Within r²SCAN+rVV10, La5SeS4 in Immm is found to have an imaginary part of the interband dielectric function at 0.5 eV of 11, an imaginary part of the interband dielectric function at 0.75 eV of 5.8, an imaginary part of the interband dielectric function at 1 eV of 3.3, an imaginary part of the interband dielectric function at 1.25 eV of 2.2, an imaginary part of the interband dielectric function at 1.5 eV of 1.9 and an imaginary part of the interband dielectric function at 2 eV of 1.6.

Within r²SCAN, Pt10SiGe in P-1 (remark: doubtful: the cells may differ in a second way, such as a distortion that only some of them made, so their differences needn't come from the stated change) is found to have a density of 18.41 g cm⁻³, an average nearest-neighbor distance of 2.447 Å, a mean bond length at the Ge site for 12-fold coordination of 2.857 Å and a mean bond length at the Si site for 12-fold coordination of 2.797 Å.

CrMgCs2S4 in Fddd was studied in r²SCAN+rVV10, where its splitting between the top valence band and the next same-spin band equals 0.00 eV.

Within r²SCAN, ScRhGe in P-62m is found to have a real permittivity ε′ at 633 nm of 5.1 and an imaginary part of the dielectric function at 633 nm of 12.

Within HSE06+SOC, n-type carriers in Zn2AgF5 in Cmcm is found to have a thermopower at 900 K for a doping level of 1e+18 cm⁻³ of -541 μV/K, a thermopower at 900 K for a doping level of 1e+19 cm⁻³ of -344 μV/K and a thermopower at 900 K for a doping level of 1e+20 cm⁻³ of -162 μV/K.

Within r²SCAN, CaLaNi8C2 in P6/mmm is found to have a shear modulus of elasticity of 55.7 GPa, a modulus of elasticity in tension of 149 GPa, a Poisson ratio (ν) of 0.34, a density of 7.58 g cm⁻³, a bulk modulus B of 157 GPa and a universal elastic anisotropy index of 0.73.

Al4Co3 in R-3m was studied in r²SCAN, where its plasma energy equals 3.20 eV, its root mean square (RMS) electron velocity on the Fermi surface equals 2.68 ×10⁵ m/s, its bulk resistivity × electron mean free path equals 15.3 ×10⁻¹⁶ Ω m², its plasma frequency along the direction where it is lowest equals 2.48 eV, its maximum plasma frequency equals 3.51 eV and its electrical resistivity times electron mean free path (ρ·λ) for transport along the best axis equals 13.0 ×10⁻¹⁶ Ω m².

Within r²SCAN, Ba2CoPtN in P4/mmm is found to have an average volume of barium atoms by Bader partitioning of 24.7 Å^3, an average volume of cobalt atoms by Bader partitioning of 18.0 Å^3, an average volume of platinum atoms by Bader partitioning of 33.4 Å^3 and an average volume of nitrogen atoms by Bader partitioning of 14.2 Å^3.